Computed values

At the vdW-DF-cx level, Ba2LaRuO6 [P-1] (remark: not the ground state) shows a total spin moment of 2.99 μB per formula unit. According to DFT-r2SCAN, Tm3Ni3Al [Cmcm] (remark: 4f moments left out) has a total magnetic moment of 0.00 μB/formula unit. At the DFT-r2SCAN level, Ta2TeSe2 [P21/m] shows a magnetic moment per formula unit of 0.00 μB. According to DFT-r2SCAN, In3FeIr4O14 [R-3m] (remark: another spin order may be lower) has a total spin moment of 7.44 μB per formula unit. According to DFT-r2SCAN, Cr3Ru [Cmcm] (remark: doubtful; another spin order may be lower) has a magnetic moment of 1.87 μB/formula unit. According to DFT-r2SCAN, ZrSn3O8 [P2] has a total magnetic moment of 0.00 μB per formula unit. At the DFT-r2SCAN level, Ca(BF4)2 [P21] shows a total magnetic moment of 0.00 μB per formula unit. At the DFT-HSE06 level, Co5Ge3 [P63/mcm] (remark: another spin order may be lower) shows a net moment of 6.99 μB/formula unit. According to DFT-r2SCAN, ScSbO2 [R-3m] has a net magnetic moment of 0.00 μB per formula unit. According to DFT-r2SCAN, Ni2ZrSn [P63/mmc] has a net moment of 0.00 μB/formula unit. At the r2SCAN+rVV10 level, K2C6Te [P-3m1] shows a total magnetic moment per formula unit of 0.00 μB. At the r2SCAN+rVV10 level, RbCu2I3 [Cmcm] shows a magnetic moment of 0.00 μB per formula unit. According to DFT-r2SCAN, PdAu [I41/amd] has a total spin moment of 0.00 μB/formula unit. At the r2SCAN+U level, SrFeTeO6 [C2] shows a magnetic moment of 4.00 μB/formula unit. At the DFT (LDA) level, BaGdS2 [R-3m] (remark: another spin order may be lower) shows a net magnetic moment of 6.80 μB/formula unit. According to DFT-r2SCAN, Zr2Al6H [P4/mmm] has a magnetic moment of 0.00 μB per formula unit.